DFT-r2SCAN gives a nearest-neighbor Y_Hf–F_O pair in HfO2 (Pca2_1) a metastable acceptor ionization energy (0/-) of 4.91 eV.